Simulation summary

DFT (r2SCAN) gives RhZn (space group Pm-3m) a unit cell volume (Z = 1) of 26.60 Å³.
r2SCAN+U predicts that KCuAlO₃ (potassium copper aluminum oxide) (space group Pmma, No. 51) has a volume of the unit cell of 169.7 Å³, a number of formula units Z of 2 and a volume per atom of 14.14 Å³.
optB86b-vdW gives BaBi₂Te₄ (barium bismuth telluride) (space group R-3m, No. 166) a unit cell volume (hexagonal axes) of 773.7 Å³ and a number of atoms in the cell of 21.
hybrid DFT (HSE06) gives distrontium cuprate (Sr₂CuO₃) (space group Immm, No. 71) a volume of the conventional unit cell of 173.8 Å³ and a number of formula units Z of 2.
rev-vdW-DF2 gives FeCoSe (iron cobalt selenide) (space group P-3m1, No. 164) a volume of the conventional unit cell (Z = 2) of 91.40 Å³.
PET-OMat-S (machine-learned potential) predicts that the Nb-Ti-Mn compound NbTiMn₄ (space group F-43m, No. 216) has a volume of the unit cell of 310.9 Å³, a number of atoms in the cell of 24 and a volume per atom of 12.95 Å³.
PET-OMAD-S (machine-learned potential) gives Y₂IrSi₂ (yttrium iridium silicide) (space group P4/mbm, No. 127) a cell volume (10 atoms) of 184.5 Å³.
r2SCAN+rVV10 gives Mn₆C₂N (space group I4₁/amd, No. 141) a unit cell volume of 385.6 Å³ and a number of formula units Z of 4.
DFT (r2SCAN) predicts that Be₃Ga₂Hf₃O₁₂ (beryllium gallium hafnium oxide) (space group Ia-3d, No. 230) has a unit-cell volume of 1493 Å³ and a number of atoms in the cell of 160.
PET-OMAD-S (machine-learned potential) gives stannite-type CZTS a volume of the conventional unit cell of 310.3 Å³, a number of atoms in the cell of 16 and a volume per atom of 19.39 Å³.
DFT (r2SCAN) gives the Zr-Cu-Al compound ZrCu₇Al₅ (space group Imm2, No. 44) a volume of the conventional unit cell of 352.3 Å³ and a number of atoms in the cell of 26.
r2SCAN+rVV10 predicts that CuGa₂AsTe₂ (space group I-4m2, No. 119) has a cell volume V of 304.9 Å³ and a number of atoms in the cell of 12.
r2SCAN+D4 gives iron(II) iodide (FeI₂) (space group P-3m1, No. 164) a unit cell volume (3 atoms) of 96.09 Å³.
DFT-PBE gives CdZnSe₂ (cadmium zinc selenide) (space group Pmn2₁, No. 31) a volume of the unit cell of 211.7 Å³, a number of formula units Z of 2 and a volume per atom of 26.46 Å³.
DFT-PBEsol gives Hf₄TaNb₂C₇ (hafnium tantalum niobium carbide) (space group Cm, No. 8) a unit-cell volume of 325.6 Å³ and a number of atoms in the cell of 28.
DFT (r2SCAN) gives Li₃Zn₃Ge₆O₁₆ (space group P2₁, No. 4) a conventional cell volume (Z = 2) of 566.7 Å³.
DFT (LDA) gives Li₄Br₃Cl (space group Pm-3m, No. 221) a unit cell volume of 144.2 Å³, a number of formula units Z of 1 and a volume per atom of 18.03 Å³.
DFT-PBEsol predicts that B-tantalum pentoxide (space group C2/c, No. 15) has a conventional cell volume of 335.9 Å³, a number of formula units Z of 4 and a volume per atom of 12.00 Å³.
DFT (r2SCAN) gives the Ba-Ag-Ga compound Ba₃Ag₄Ga₂ (space group C2/m, No. 12) a unit cell volume of 535.0 Å³, a number of atoms in the cell of 18 and a volume per atom of 29.72 Å³.
r2SCAN+rVV10 predicts that wurtzite CuI (space group P63mc) has a volume of the conventional unit cell of 107.0 Å³ and a number of atoms in the cell of 4.
DFT-PBEsol gives the Sc-Ir-Cu compound Sc₃Ir₂Cu (space group Cmmm, No. 65) a volume of the conventional unit cell of 195.9 Å³ and a number of formula units Z of 2.
PET-OMat-S (machine-learned potential) gives the Ta-Mn-Ga compound TaMn₂Ga (space group P4/mmm, No. 123) a unit cell volume of 54.44 Å³ and a number of atoms in the cell of 4.
PET-MAD-S 1.6 (machine-learned potential) predicts that MgZrN2 (space group Ima2) has a conventional cell volume (16 atoms) of 280.3 Å³ and a volume per atom of 17.52 Å³.
DFT-PBE predicts that Ti2Mo2Co5Ni (space group P4/mmm) has a unit cell volume of 128.3 Å³ and a number of formula units Z of 1.